Q: What does r2SCAN meta-GGA give for the (0001) surface of Mg3GeN3 (R-3)?
A: The surface energy is 1.2 J/m².

Q: What does r2SCAN+rVV10 give for NOF₃ (001) (Pnma, No. 62)?
A: The surface energy is 0.1 J/m².

Q: What does r2SCAN meta-GGA give for the (110) surface of Sc5Al3 (C2/m)?
A: The surface energy is 1.4 J/m².

Task: estimate the r2SCAN meta-GGA result for Li₆BeI₈ (110) (Fm3̄m, No. 225) (remark: perhaps lowered by a distortion).
Answer: surface energy 0.1 J/m²

Q: What does DFT (PBEsol) give for the (112) surface of NiPd2CuAu4 (P4/mmm)?
A: The surface energy is 1.3 J/m².

Q: What does r2SCAN meta-GGA give for HgGeSb₂ (110) (I4̄2d, No. 122) (d_slab = 9.0 Å)?
A: The surface energy is 0.4 J/m².

Q: What does r2SCAN meta-GGA give for LaScPt₂Si₂ (0001) (P3̄m1, No. 164) (a half-occupied layer of La termination above PtSi)?
A: The surface energy is 1.5 J/m².

Q: What does LDA+U give for NiWO₄ (110) (P2/c, No. 13) (d_slab = 10.6 Å) (remark: not the ground state; doubtful: it includes the strain energy of another functional's geometry)?
A: The surface energy is 1.3 J/m².

Task: estimate the r2SCAN meta-GGA result for the (112) surface of Ta4CoBe (I422) (no spin).
Answer: surface energy 2.9 J/m²

Q: What does r2SCAN meta-GGA give for orthorhombic perovskite NaFeF₃ (001) (d_slab = 8.1 Å)?
A: The surface energy is 0.6 J/m².

Task: estimate the r2SCAN meta-GGA result for the (110) surface of Ti5TaIn4 (P4/mmm) (8.3 Å film).
Answer: surface energy 1.5 J/m²

Q: What does DFT (PBEsol) give for Ti₂GaAl₄Ge (001) (Cmmm, No. 65)?
A: The surface energy is 1.7 J/m².

Task: estimate the r2SCAN meta-GGA result for Fe₂Co₄CGe₂ (101) (I4/mmm, No. 139) (d_slab = 4.1 Å) (remark: doubtful: it includes the strain energy of another functional's geometry).
Answer: surface energy 1.1 J/m²

Q: What does r2SCAN meta-GGA give for Ca₂MgSiF₂ (112̄6) (P6₃/mmc, No. 194) (remark: perhaps lowered by a distortion)?
A: The surface energy is 0.7 J/m².

Q: What does r2SCAN meta-GGA give for Y₄ZrIr₂ (110) (C2/c, No. 15)?
A: The surface energy is 1.2 J/m².

Task: estimate the r2SCAN meta-GGA result for Sr₄OF₆ (100) (P4₂/nmc, No. 137).
Answer: surface energy 0.7 J/m²

Task: estimate the r2SCAN meta-GGA result for the (130) surface of LaCo4B4 (P42/n) (ending in B over CoB).
Answer: surface energy 1.8 J/m²

Task: estimate the r2SCAN meta-GGA result for CaAgGe₂O₆ (010) (C2/c, No. 15) (2 O termination above Ag).
Answer: surface energy 0.8 J/m²

Task: estimate the r2SCAN meta-GGA result for Cs₂S₂ (011) (Immm, No. 71).
Answer: surface energy 0.1 J/m²

Q: What does r2SCAN+rVV10 give for Na₂Sn(OH)₆ (101̄1) (R3̄, No. 148) (OH termination above Na)?
A: The surface energy is 0.4 J/m².

Task: estimate the r2SCAN meta-GGA result for SrB₂S₄ (0001) (R3̄, No. 148) (Sr termination above 3 S).
Answer: surface energy 0.2 J/m²

Q: What does r2SCAN meta-GGA give for Sc₂TiCO₂ (202̄1) (P6₃/mmc, No. 194) (remark: perhaps lowered by a distortion)?
A: The surface energy is 1.6 J/m².

Q: What does r2SCAN+U give for NiMoO₄ (110) (Cmcm, No. 63) (O termination above Mo and 3 O)?
A: The surface energy is 0.9 J/m².

Task: estimate the r2SCAN meta-GGA result for NaPb₂LaSe₄ (100) (Imma, No. 74).
Answer: surface energy 0.3 J/m²